hybrid DFT (HSE06) predicts that selenium-site nitrogen in As₂Se₂S (space group C2/m) (4i position, fractional coordinates 0.27, 0, 0.33) has a transition level ε(+1/-1) measured from the VBM of 0.25 eV and a transition level ε(+1/-1) measured down from the CBM of 0.86 eV.